First-principles data

We ran hybrid DFT (HSE06) on Sc5AsS4 (space group Immm) and found that its density of states within about 0.2 eV of the Fermi level is 0.382 states/eV per atom.
When Sc4GeN2S (space group P-6m2) is calculated with DFT (r2SCAN), the reflectance (450 nm) is 40 %, the reflectance (550 nm) is 44 %, the reflectance (633 nm) is 48 % and the reflectance (650 nm) is 49 %.
We ran r2SCAN with HSE06's shift on amorphous Ge16Ag12Te72 (remark: a learned potential made the glass) and found that its refractive index at 1550 nm is 4.720.
We ran r2SCAN+rVV10 on SiH (space group P-3m1) (for T = 300 K) and found that its lattice thermal conductivity is 13 W/(m K), its isotopically pure lattice thermal conductivity is 13 W/(m K), its lattice thermal diffusivity is 8.9 mm²/s and its isochoric heat capacity is 1.48 MJ/(m³ K).